{"compound": "BaY3Ru", "space_group": "No. 194", "method": "DFT (r2SCAN)", "field gradient Vzz (Ba) [×10²¹ V/m²]": 0.36, "field gradient's asymmetry (Ba)": 0.00, "quadrupole coupling size (Ba) [MHz]": 2.05, "highest NQR line (Ba) [MHz]": 1.02, "field gradient Vzz (Y) [×10²¹ V/m²]": -5.86, "field gradient's asymmetry (Y)": 0.49}
{"compound": "MgPtTe", "space_group": "F-43m", "method": "DFT (r2SCAN)", "interband ε2 (3 eV)": 10, "interband ε2 (5 eV)": 12}
{"compound": "Ra2Y(BO3)2Cl", "space_group": "No. 11", "method": "DFT (r2SCAN)", "volume [Å³/atom]": 16.8}
{"compound": "Y2TaNb3Ge4", "space_group": "No. 21", "method": "v2-sregTM", "density of states within about 0.2 eV of the Fermi level [states/eV per atom]": 0.324}
{"compound": "Ta2MoNi", "space_group": "No. 123", "method": "vdW-DF-cx", "density of states within about 0.2 eV of the Fermi level [states/eV per atom]": 0.929, "mean Fermi velocity [10⁵ m/s]": 3.309}
{"compound": "Fe2SeS", "space_group": "No. 99", "method": "r2SCAN+rVV10", "remark": "without LO-TO splitting", "top optical phonon [cm-1]": 335}
{"compound": "LuPdSn", "space_group": "No. 157", "system": "neutral vacant tin site, supercell of 27 atoms", "method": "r2SCAN+SOC", "density of states within about 0.4 eV of the Fermi level [states/eV per atom]": 0.404}
{"compound": "La2NiZn", "space_group": "No. 225", "system": "at the lattice parameters of Y2NiZn", "method": "DFT (PBEsol)", "density of states within about 0.2 eV of the Fermi level [states/eV per atom]": 0.924, "mean Fermi velocity [10⁵ m/s]": 3.898, "largest spin moment on one atom [μB]": 0.000, "Drude plasma energy (mean over directions) [eV]": 5.692, "resistivity times mean free path, ρλ (mean over directions) [10⁻¹⁶ Ω m²]": 8.098}
{"compound": "galena (PbS)", "system": "hydrogen interstitial", "method": "hybrid DFT (HSE06)", "transition level above valence band (+1/0) [eV]": 0.81, "transition level below conduction band (+1/0) [eV]": 0.00}
{"compound": "zinc blende BeSe", "space_group": "No. 216", "method": "DFT (r2SCAN)", "volume [Å³/atom]": 17.2}
{"compound": "LiTlCl4", "space_group": "No. 12", "method": "r2SCAN+rVV10", "energy above hull [meV/atom]": 1, "cohesive energy [eV/atom]": 2.87, "density [g/cm³]": 4.11, "formation energy with spin-orbit coupling [eV/atom]": -1.319}
{"compound": "BaSb2O4", "space_group": "No. 166", "method": "SevenNet-0+D3(BJ) (machine-learned potential)", "lowest optical phonon at the zone centre (negative if imaginary) [cm⁻¹]": 51.72}
{"compound": "In2SbSe", "space_group": "P4/mmm", "method": "r2SCAN+rVV10", "energy of formation [eV/atom]": -0.36}
{"compound": "PdRhTe6", "space_group": "No. 148", "method": "r2SCAN+rVV10", "resistivity times mean free path along worst axis [×10⁻¹⁶ Ω m²]": 22.0}
{"compound": "BiNi2Se3", "space_group": "No. 164", "method": "DFT (r2SCAN)", "states at Fermi level with spin-orbit coupling [per eV per atom]": 0.42}
{"compound": "BiCo3O8", "space_group": "No. 12", "method": "hybrid DFT (HSE06)", "sizes of the largest moments within atomic spheres (Co) [μB]": 1.03}